## ZnMn<sub>2</sub>V [P4/mmm, No. 123]
PBEsol results
remark: doubtful
unit cell volume (4 atoms): 48.05 Å³

## Ni<sub>2</sub>SrO<sub>3</sub> [Cmmm, No. 65]
PBEsol results
unit cell volume: 152.3 Å³
number of atoms in the cell: 12
volume per atom: 12.69 Å³

## Heusler LiPd2Ge [Fm-3m]
vdW-DF3-opt2 results
unit cell volume (16 atoms): 219.5 Å³

## BaRbPS<sub>4</sub> [Pnma, No. 62]
r2SCAN results
unit cell volume (28 atoms): 800.0 Å³
volume per atom: 28.57 Å³

## TiHfN [Pmn2<sub>1</sub>, No. 31]
PBEsol results
unit cell volume: 81.31 Å³
number of formula units Z: 2

## AlTiSc<sub>2</sub>C [P4/mmm, No. 123]
PBEsol results
unit cell volume (Z = 1): 82.42 Å³
volume per atom: 16.48 Å³

## MgAgCdSn [F-43m]
PBEsol results
unit cell volume: 335.5 Å³
number of atoms in the cell: 16
volume per atom: 20.97 Å³

## Mg<sub>3</sub>Zn<sub>16</sub>AlO<sub>21</sub>H<sub>20</sub>F<sub>19</sub> [P1, No. 1]
r2SCAN results
unit cell volume (80 atoms): 707.2 Å³

## NbCa<sub>3</sub>O<sub>4</sub> [P2/c, No. 13]
HSE06 results
unit cell volume (16 atoms): 201.5 Å³

## Bi<sub>2</sub>LaLiCs<sub>2</sub> [P4<sub>2</sub>/nmc, No. 137]
r2SCAN results
unit cell volume (Z = 2): 524.5 Å³

## Ba3Sr3O2Se4 [C2]
MACE-MPA-0+D3(BJ) (machine-learned potential) results
unit cell volume: 674.8 Å³
number of formula units Z: 2

## Cs<sub>3</sub>VO<sub>4</sub> (caesium orthovanadate) [Imm2, No. 44]
LDA results
unit cell volume (Z = 2): 347.1 Å³

## Ru<sub>2</sub>Gd [P6<sub>3</sub>/mmc, No. 194]
r2SCAN results
unit cell volume: 214.8 Å³
number of formula units Z: 4
volume per atom: 17.90 Å³

## Pt<sub>4</sub>NdBa [F-43m, No. 216]
MACE-MPA-0 (machine-learned potential) results
unit cell volume (24 atoms): 499.9 Å³

## NiScGe [Pnma, No. 62]
r2SCAN results
unit cell volume: 184.8 Å³
number of atoms in the cell: 12

## Rh<sub>3</sub>Li<sub>2</sub>NaO<sub>6</sub> [C2/m, No. 12]
PBEsol results
unit cell volume (Z = 2): 236.1 Å³

## SnSc<sub>2</sub>Sb [R-3m, No. 166]
PBEsol results
unit cell volume (hexagonal axes, 12 atoms): 293.3 Å³

## Al<sub>3</sub>Pd<sub>2</sub>Gd [P6/mmm, No. 191]
SevenNet-l3i5 (machine-learned potential) results
unit cell volume: 108.0 Å³
number of atoms in the cell: 6

## Mo<sub>3</sub>N<sub>2</sub>Cl<sub>11</sub> [Pca2<sub>1</sub>, No. 29]
r²SCAN+U+rVV10 results
unit cell volume: 1665 Å³
number of atoms in the cell: 64

## ordered MoS<sub>1.5</sub>Te<sub>0.5</sub> [P3m1, No. 156]
PBE+D3(BJ) results
unit cell volume (6 atoms): 112.6 Å³

## ordered InAs<sub>0.25</sub>Sb<sub>0.75</sub> [R3m, No. 160]
MACE-MPA-0 (machine-learned potential) results
unit cell volume (hexagonal axes, 24 atoms): 827.7 Å³

## Sr2TiSnO6 [Pmm2]
rigid-ion Morse (force field) results
remark: doubtful
unit cell volume (Z = 1): 127.8 Å³

## DyNi2B2 [C2/c]
r2SCAN results
unit cell volume (20 atoms): 238.8 Å³

## VMo<sub>3</sub>S<sub>8</sub> [Pmm2, No. 25]
r²SCAN+rVV10 results
unit cell volume: 213.5 Å³
number of formula units Z: 1

## Al<sub>2</sub>SbF [P-6m2, No. 187]
rev-vdW-DF2 results
unit cell volume (Z = 2): 158.2 Å³
volume per atom: 19.78 Å³

## MgCd2SSe2 [P3m1]
PBEsol results
unit cell volume (6 atoms): 124.4 Å³

## Gd<sub>2</sub>O<sub>6</sub>S [C2/c, No. 15]
r2SCAN results
unit cell volume (36 atoms): 439.6 Å³

## SnZnTi<sub>2</sub> [P4/mmm, No. 123]
PBEsol results
unit cell volume: 67.22 Å³
number of atoms in the cell: 4
volume per atom: 16.81 Å³

## MgGeO<sub>3</sub> (magnesium metagermanate) [I4/mcm, No. 140]
PBE results
unit cell volume: 198.4 Å³
number of atoms in the cell: 20

## ZnAl2O4 spinel [Fd-3m]
r2SCAN results
unit cell volume: 527.0 Å³
number of atoms in the cell: 56

## BaPbMgTeO6 [F-43m]
r2SCAN results
unit cell volume (Z = 4): 524.0 Å³

## NiPr<sub>2</sub>As<sub>2</sub> [P6<sub>3</sub>/mmc, No. 194]
r2SCAN results
unit cell volume: 231.0 Å³
number of formula units Z: 2
volume per atom: 23.10 Å³